DFT results

Crystal & Symmetry & Case & Functional & Median heat-carrier MFP [nm] & v_median of heat-carrying phonons [km/s] & κ-weighted median phonon relaxation time [ps] \\
\hline
ZnTiF₆ & R-3 & temp. 300 K & DFT (r2SCAN) & 9.0 & 2.7 & 3.3 \\